{"formula": "BaPd₆In₄", "sg": "P6̄m2, no. 187", "xc": "DFT-r2SCAN", "formation energy from the elements [eV atom⁻¹]": -0.58}
{"formula": "PdPb3P4", "sg": "I-42m", "xc": "optB86b-vdW", "remark": "doubtful: it includes the strain energy of another functional's geometry", "formation energy from the elements [eV atom⁻¹]": 0.18}
{"formula": "SrGa2Te4", "sg": "I4/m", "xc": "r2SCAN+rVV10", "formation energy from the elements [eV atom⁻¹]": -0.79}
{"formula": "NbTa₂SiC₄", "sg": "P3m1, no. 156", "xc": "DFT-r2SCAN", "formation energy from the elements [eV atom⁻¹]": -0.10}
{"formula": "HfGe2SiO8", "sg": "I-4m2", "xc": "DFT-r2SCAN", "formation energy from the elements [eV atom⁻¹]": -2.35}
{"formula": "Mo3S4Se2", "sg": "Cm", "xc": "DFT-HSE06", "remark": "doubtful: it includes the strain energy of another functional's geometry", "formation energy from the elements [eV atom⁻¹]": -0.63}
{"formula": "Mn₃Co₄Sn₂", "sg": "P3̄m1, no. 164", "xc": "DFT-r2SCAN", "remark": "doubtful: it includes the strain energy of another functional's geometry", "formation energy from the elements [eV atom⁻¹]": -0.08}
{"formula": "Co(VO)₂(PO₄)₂", "sg": "P2₁/c, no. 14", "xc": "r2SCAN+U", "formation energy from the elements [eV atom⁻¹]": -2.38}
{"formula": "ThTa₆Cl₁₈", "sg": "R3̄, no. 148", "xc": "r2SCAN+rVV10", "formation energy from the elements [eV atom⁻¹]": -1.77}
{"formula": "KBaCu2Ti2S6", "sg": "Amm2", "xc": "DFT-r2SCAN", "formation energy from the elements [eV atom⁻¹]": -1.43}
{"formula": "SnPtGe", "sg": "F4̄3m, no. 216", "xc": "DFT-HSE06", "remark": "doubtful: it includes the strain energy of another functional's geometry", "formation energy from the elements [eV atom⁻¹]": -0.41}
{"formula": "Cs₂NH₅", "sg": "Cm, no. 8", "xc": "DFT-HSE06", "formation energy from the elements [eV atom⁻¹]": -0.26}
{"formula": "V₅AlC₂", "sg": "Immm, no. 71", "xc": "DFT-r2SCAN", "formation energy from the elements [eV atom⁻¹]": -0.44}
{"formula": "Ti₃Nb₂Ir", "sg": "Cmmm, no. 65", "xc": "DFT-r2SCAN", "formation energy from the elements [eV atom⁻¹]": -0.36}
{"formula": "RbK3(SO4)2", "sg": "P-3m1", "xc": "DFT-r2SCAN", "formation energy from the elements [eV atom⁻¹]": -2.00}
{"formula": "C₇H₈As₂O₂", "sg": "Cc, no. 9", "xc": "r2SCAN+rVV10", "remark": "doubtful: it includes the strain energy of another functional's geometry", "formation energy from the elements [eV atom⁻¹]": -0.11}
{"formula": "SrMgAgIn₂", "sg": "Imm2, no. 44", "xc": "DFT-r2SCAN", "formation energy from the elements [eV atom⁻¹]": -0.38}
{"formula": "C₇H₅CdN₃S₂", "sg": "P2₁/c, no. 14", "xc": "r2SCAN+rVV10", "formation energy from the elements [eV atom⁻¹]": 0.01}
{"formula": "La₆GeAs₃S₂", "sg": "C2/m, no. 12", "xc": "r2SCAN+rVV10", "formation energy from the elements [eV atom⁻¹]": -1.92}
{"formula": "TiWO₅", "sg": "Cm, no. 8", "xc": "DFT-HSE06", "formation energy from the elements [eV atom⁻¹]": -2.50}
{"formula": "BiMn₇O₁₂", "sg": "C2/m, no. 12", "xc": "r2SCAN+U", "formation energy from the elements [eV atom⁻¹]": -1.92}
{"formula": "Th₃HgC", "sg": "Pm3̄m, no. 221", "xc": "DFT-r2SCAN", "formation energy from the elements [eV atom⁻¹]": -0.29}
{"formula": "gold(III) chloride (AuCl₃)", "sg": "P2₁/c, no. 14", "xc": "rVV10", "formation energy from the elements [eV atom⁻¹]": -0.43, "experimental value": "formation enthalpy = -118 kJ/mol, or -0.306 eV/atom (monoclinic, 298.15 K)"}
{"formula": "K₃Na₂HgF₉", "sg": "P3̄m1, no. 164", "xc": "DFT-r2SCAN", "formation energy from the elements [eV atom⁻¹]": -2.34}
{"formula": "Mg₄AlNbO₈", "sg": "F4̄3m, no. 216", "xc": "DFT-PBEsol", "formation energy from the elements [eV atom⁻¹]": -2.86}
{"formula": "InPS₄", "sg": "I4̄, no. 82", "xc": "BLYP", "formation energy from the elements [eV atom⁻¹]": -0.36}
{"formula": "La₃CuAg₂In₃", "sg": "P6̄2m, no. 189", "xc": "DFT-r2SCAN", "formation energy from the elements [eV atom⁻¹]": -0.50}
{"formula": "MgMnScS4", "sg": "C2/c", "xc": "DFT-r2SCAN", "formation energy from the elements [eV atom⁻¹]": -1.55}
{"formula": "Ir5Rh4", "sg": "I4/mmm", "xc": "PET-MAD-S 1.6 (machine-learned potential)", "formation energy from the elements [eV atom⁻¹]": -0.01}
{"formula": "LiAgB₂S₄", "sg": "I4̄, no. 82", "xc": "PET-OMat-S+D3(BJ) (machine-learned potential)", "formation energy from the elements [eV atom⁻¹]": -0.64}
{"formula": "CdAlPS", "sg": "R3m, no. 160", "xc": "DFT-r2SCAN", "formation energy from the elements [eV atom⁻¹]": -0.78}
{"formula": "NiBSb₂", "sg": "P2/m, no. 10", "xc": "r2SCAN+rVV10", "formation energy from the elements [eV atom⁻¹]": -0.01}